Calculated properties

Cs2NaGdCl6 in Fm-3m by r2SCAN+rVV10 -> mean Bader basin volume (Cs) 39.0 Å³, mean Bader basin volume (Na) 8.5 Å³, mean Bader basin volume (Gd) 15.7 Å³, mean Bader basin volume (Cl) 33.9 Å³
Y₅Sc₅Si₆ in Amm2 by r²SCAN -> mean Bader basin volume (Y) 17.8 Å³, mean Bader basin volume (Sc) 12.7 Å³, mean Bader basin volume (Si) 31.9 Å³
NiRuTe4 in P21/c by r²SCAN -> mean Bader basin volume (Ni) 13.4 Å³, mean Bader basin volume (Ru) 17.7 Å³, mean Bader basin volume (Te) 26.3 Å³
C16H8O10Sc2 in I4122 by r2SCAN+rVV10 -> mean Bader basin volume (Sc) 8.5 Å³, mean Bader basin volume (H) 5.6 Å³, mean Bader basin volume (C) 9.5 Å³, mean Bader basin volume (O) 16.9 Å³
GdNb₂O₆ in P1̄ by r²SCAN -> mean Bader basin volume (Gd) 14.8 Å³, mean Bader basin volume (Nb) 10.2 Å³, mean Bader basin volume (O) 14.8 Å³
MoSb in P4/nmm by r2SCAN+rVV10 -> mean Bader basin volume (Mo) 16.1 Å³, mean Bader basin volume (Sb) 25.9 Å³
Ba2PdZn in R3m by r2SCAN+rVV10 -> mean Bader basin volume (Ba) 46.9 Å³, mean Bader basin volume (Pd) 31.2 Å³, mean Bader basin volume (Zn) 23.3 Å³
Gd₂Fe₂I in P6₃/mmc by r²SCAN -> mean Bader basin volume (Gd) 20.5 Å³, mean Bader basin volume (Fe) 20.6 Å³, mean Bader basin volume (I) 41.5 Å³